{"formula": "Mg4TiN4", "sg": "P-1", "case": "electrons", "xc": "HSE06 + spin-orbit coupling", "peak τ-scaled power factor σS²/τ at 300 K [×10¹⁰ W/(m K² s)]": 3.0, "peak τ-scaled power factor σS²/τ at 600 K [×10¹⁰ W/(m K² s)]": 8.2, "peak τ-scaled power factor σS²/τ at 900 K [×10¹⁰ W/(m K² s)]": 14}
{"formula": "SrSO4", "sg": "Pnma", "xc": "DFT-HSE06", "computed direct gap E_g^dir [eV]": 7.91, "computed band gap including spin-orbit coupling [eV]": 7.75}
{"formula": "BaCO3(101) (Pnma)/Si(100) (Fd-3m) junction", "xc": "r²SCAN+rVV10", "separation work [J m⁻²]": 0.780, "d_min (film–substrate) [Å]": 1.82, "interface dipole potential step ΔV [eV]": -2.85}
{"formula": "Cs2KLuCl6", "sg": "Fm-3m", "xc": "r²SCAN+rVV10", "closest Lu–Cl contact distance [Å]": 2.56, "closest K–Cl contact distance [Å]": 2.92, "closest Cs–Cl contact distance [Å]": 3.88}
{"formula": "BaCuSb", "sg": "P-6m2", "xc": "r²SCAN+rVV10", "mean atoms-in-molecules (AIM) charge on Ba [e]": 1.29, "mean atoms-in-molecules (AIM) charge on Cu [e]": -0.24, "mean atoms-in-molecules (AIM) charge on Sb [e]": -1.05}
{"formula": "Cu3Ag2Au3", "sg": "Immm", "xc": "DFT-r2SCAN", "Cu-3d N(E_F) per eV per Cu atom": 0.11, "Ag-4d N(E_F) per eV per Ag atom": 0.041, "Au-5d N(E_F) per eV per Au atom": 0.068}
{"formula": "FeRh4Zn3", "sg": "Pmmm", "xc": "DFT-r2SCAN", "number of electrons in occupied 3d states per Fe atom": 6.4, "centre of gravity of the occupied Fe 3d states with respect to the Fermi energy [eV]": -3.74, "number of electrons in occupied 4d states per Rh atom": 8.6, "centre of gravity of the occupied Rh 4d states with respect to the Fermi energy [eV]": -2.17, "number of electrons in occupied 3d states per Zn atom": 10, "centre of gravity of the occupied Zn 3d states with respect to the Fermi energy [eV]": -6.77}
{"formula": "Sr3O(CO4)", "sg": "I4/mcm", "case": "electrons", "xc": "r²SCAN + spin-orbit coupling", "Seebeck coefficient α for a doping density of 1e+18/cm³ at 600 K [μV K⁻¹]": -785, "Seebeck coefficient α for a doping density of 1e+19/cm³ at 600 K [μV K⁻¹]": -587, "Seebeck coefficient α for a doping density of 1e+20/cm³ at 600 K [μV K⁻¹]": -388, "Seebeck coefficient α for a doping density of 1e+21/cm³ at 600 K [μV K⁻¹]": -186}
{"formula": "BaSbO(BO3)", "sg": "Pnma", "case": "substitutional Te on the Sb site", "xc": "r²SCAN with HSE06 band edges", "spectral width of the emission at T = 300 K (e⁻ capture, initial q = 0) [eV]": 0.71}
{"formula": "Cu3CrSe4", "sg": "P-43m", "case": "for T = 300 K", "xc": "DFT-r2SCAN", "percentage ratio of third-order to harmonic forces under classical thermal sampling": 23, "percentage of the inverse lifetime of heat-carrying phonons due to four-phonon collisions": 13, "tunnelling contribution as a percentage of thermal conductivity": 2}
{"formula": "BaAuIn2Ga", "sg": "I4mm", "xc": "DFT-r2SCAN", "bare Drude plasma energy [eV]": 5.30, "minimum unscreened plasma energy over polarizations [eV]": 4.87, "ħω of the lowest plasmon [eV]": 11.07, "−ε_1/ε_2 at 633 nm": 0.33, "total solar absorptance of an opaque surface [%]": 39, "daylight transmittance of a 10 nm film [%]": 26}
{"formula": "Ag2GeO3", "sg": "P212121", "xc": "r²SCAN + spin-orbit coupling", "remark": "The undoped crystal's own electrons and holes change the coefficient by 10 μV/K or more up to 10¹⁹ per cm³ at 600 K and up to 10²⁰ at 900 K, and the second set's often at heavier doping and lower temperature too. Those values, of which some even have their sign reversed, hang on the gap, and on giving electrons and holes the same relaxation time. r2SCAN usually makes a gap too narrow. HSE06 gives these bands a gap of 1.29 eV", "Seebeck coefficient S (undoped, DOS scattering, 300 K) [μV K⁻¹]": -718, "Seebeck coefficient S (undoped, DOS scattering, 600 K) [μV K⁻¹]": -396, "Seebeck coefficient S (undoped, DOS scattering, 900 K) [μV K⁻¹]": -276}